Calculated properties

At the DFT-r2SCAN level, Sc2Cr4Ga3N3 (space group #15) shows a net moment of 0.00 μB per atom.
According to DFT-r2SCAN, K3TmSb2 (space group #206) (remark: 4f moments left out) has a net moment of 0.00 μB per atom.
According to DFT-r2SCAN, Zr2CoAl3 (space group R-3m) has a net moment of 0.00 μB per atom.
At the DFT-r2SCAN level, Ca4ZrN4 (space group P-1) shows a net moment of 0.00 μB per atom.
At the r2SCANh level, Tl2NiTiO6 (space group #14) shows a net moment of 0.00 μB per atom.
At the DFT-r2SCAN level, W2FeB2 (space group #127) shows a net moment of 0.00 μB per atom.
According to r2SCAN+U, BaYNiO4 (space group #107) has a net moment of 0.14 μB per atom.
At the r2SCAN+rVV10 level, AgCuI2 (space group #122) shows a net moment of 0.00 μB per atom.
At the r2SCAN+rVV10 level, K6PdH2 (space group #164) (remark: the magnetic order is undecided) shows a net moment of 0.06 μB per atom.
At the DFT-r2SCAN level, Ruddlesden-Popper Sr3Fe2O6 (space group #139) (remark: not the ground state) shows a net moment of 0.86 μB per atom.
According to DFT-r2SCAN, Ti6Ga2P (space group P-62m) has a net moment of 0.00 μB per atom.
At the PBE0 level, RuBr3 (ruthenium(III) bromide) (space group #12) shows a net moment of 0.25 μB per atom.
According to B3LYP, LiAl(CN2)2 (space group I-42d) has a net moment of 0.00 μB per atom.
At the DFT-r2SCAN level, TiVMnCo (space group #99) shows a net moment of 0.26 μB per atom.
According to DFT-r2SCAN, Co3Ni (space group #51) has a net moment of 1.51 μB per atom.
At the DFT-r2SCAN level, Ir5CoAl4 (space group #123) (under an applied pressure of 20 GPa) shows a net moment of 0.28 μB per atom.
At the DFT-PBEsol level, MgScCoNi3 (space group #160) shows a net moment of 0.19 μB per atom.
At the DFT-r2SCAN level, Sr2PdPuO6 (space group #148) shows a net moment of 0.40 μB per atom.
According to DFT-r2SCAN, Sr7ZnAl16Si16O64 (space group #1) has a net moment of 0.00 μB per atom.
At the DFT-r2SCAN level, Ca3InN (space group #221) shows a net moment of 0.00 μB per atom.
According to DFT-r2SCAN, Y3GeO7 (space group #20) has a net moment of 0.09 μB per atom.
At the DFT-r2SCAN level, Sr2Cu2CoO2Se2 (space group #139) shows a net moment of 0.00 μB per atom.
According to DFT-HSE06, Fe3PtNi2 (space group P4/mmm) has a net moment of 1.92 μB per atom.
According to DFT-r2SCAN, ScCoAs (space group P-62m) has a net moment of 0.00 μB per atom.